{"compound": "Cl6 Cs1 Na2 Y1", "space_group": "R3", "method": "hybrid DFT (HSE06)", "conventional cell volume (hexagonal axes) [Å³]": 912.0, "number of formula units Z": 3, "volume per atom [Å³]": 30.40}
{"compound": "C1 Hf4 N1", "space_group": "Cmmm", "method": "DFT-PBE", "conventional cell volume (Z = 2) [Å³]": 191.2}
{"compound": "wolframite-type NiWO₄", "method": "DFT (r2SCAN)", "conventional cell volume [Å³]": 127.2, "number of atoms in the cell": 12}
{"compound": "CoPd3", "space_group": "Pnma", "method": "DFT (r2SCAN)", "conventional cell volume (16 atoms) [Å³]": 228.2, "volume per atom [Å³]": 14.26}